When LuTiN2 (space group R-3m) is calculated with AM05, the N(E) within ~0.2 eV of EF is 0.328 states/eV per atom and the ⟨vF⟩ is 5.802 10⁵ m/s. When Sc₄BS₃ (space group No. 65) is calculated with GGA-PBEsol, the N(E) within ~0.2 eV of EF is 0.278 states/eV per atom, the shear modulus (VRH average) is 74.28 GPa, the Young's modulus (Voigt–Reuss–Hill average) is 181.0 GPa, the Voigt-Reuss-Hill Poisson ratio ν_VRH is 0.218, the polycrystalline P-wave velocity is 7.563 km s⁻¹ and the polycrystalline transverse sound velocity is 4.540 km s⁻¹. When a (100) film of Rh5Ge3 (about 14 Å thick) is calculated with optPBE-vdW, the N(E) within ~0.2 eV of EF is 0.665 states/eV per atom. When Sr₂HfMoO₆ (strontium hafnium molybdenum oxide) (space group No. 225) (on the lattice of Ba2HfMoO6) is calculated with GGA-PBEsol (remark: doubtful: the cells may be in different spin or electronic states, so their differences needn't come from the stated change), the N(E) within ~0.2 eV of EF is 0.418 states/eV per atom. We ran HSE on a thin film exposing the (110) face of intermetallic TiMo₂ (about 11 Å thick) and found that its N(E) within ~0.2 eV of EF is 0.659 states/eV per atom. We ran TM on Sc₃S₄ (scandium sulfide) (space group No. 12) (-0.75% biaxial strain in the (010) plane) and found that its N(E) within ~0.2 eV of EF is 0.298 states/eV per atom. We ran r²SCAN on a thin film exposing the (100) face of intermetallic V₃Mo (about 9 Å thick ({100} on the underlying cubic axes), with Ta for the outermost V) and found that its N(E) within ~0.2 eV of EF is 1.113 states/eV per atom. When intermetallic Nb₂Co₃Al (space group No. 123) (+1.5% biaxial strain in the (110) plane) is calculated with LDA, the N(E) within ~0.2 eV of EF is 0.899 states/eV per atom.